DFT results

1. La₃Ru₂Pd₂Ge₄ [Immm]: r2SCAN meta-GGA interband ε2 (0.5 eV) 47, interband ε2 (0.75 eV) 44, interband ε2 (1 eV) 35, interband ε2 (1.25 eV) 22, interband ε2 (1.5 eV) 13, interband ε2 (2 eV) 13
2. Ta₃VCr₇Al [P3m1]: r2SCAN meta-GGA interband ε2 (0.5 eV) 68, interband ε2 (0.75 eV) 60, interband ε2 (1 eV) 53, interband ε2 (1.25 eV) 44, interband ε2 (1.5 eV) 37, interband ε2 (2 eV) 34
3. Mg2TcGa3 [R-3m]: r2SCAN meta-GGA interband ε2 (0.5 eV) 35, interband ε2 (0.75 eV) 20, interband ε2 (1 eV) 18, interband ε2 (1.25 eV) 17, interband ε2 (1.5 eV) 17, interband ε2 (2 eV) 16
4. B2 WMo [Pm3̄m]: r2SCAN meta-GGA interband ε2 (3 eV) 25, interband ε2 (5 eV) 26
5. Er₃NiAl₃Ge₂ [P6̄2m]: r2SCAN meta-GGA interband ε2 (3 eV) 17, interband ε2 (5 eV) 9.0
6. Ag5Au6Bi [Immm]: r2SCAN meta-GGA interband ε2 (3 eV) 8.2, interband ε2 (5 eV) 4.5
7. V₄ZnC₃ [P6₃/mmc]: r2SCAN meta-GGA interband ε2 (3 eV) 17, interband ε2 (5 eV) 11
8. VW₄Cr₃ [P4/mmm]: r2SCAN meta-GGA interband ε2 (0.5 eV) 61, interband ε2 (0.75 eV) 40, interband ε2 (1 eV) 49, interband ε2 (1.25 eV) 42, interband ε2 (1.5 eV) 33, interband ε2 (2 eV) 29